DFT results

According to r2SCAN+rVV10 shifted to the HSE06 gap, KIn₂TaCl₈ in P1̄ has a long-wavelength limit of the optical refractive index n∞ of 2.17, an ion-clamped dielectric constant of 4.72, a refractive index at 589 nm of 1.81, a birefringence in the long-wavelength limit of 0.263, an optical birefringence at 589 nm of 0.646 and an energy at which direct absorption first reaches 1 per micrometre of 1.68 eV.
According to r2SCAN shifted to the HSE06 gap, Ti₃SnO₈ in P2 has a long-wavelength limit of the optical refractive index n∞ of 2.28, an ion-clamped dielectric constant of 5.20, a refractive index at 589 nm of 2.36, a birefringence in the long-wavelength limit of 0.121, an optical birefringence at 589 nm of 0.145 and an Abbe number of 21.